Computed values

Crystal & Theory & Conventional cell volume (Z = 4) [Å³] \\
\hline
pyrite-type PdS2 & PET-OMat-S (machine-learned potential) & 210.7 \\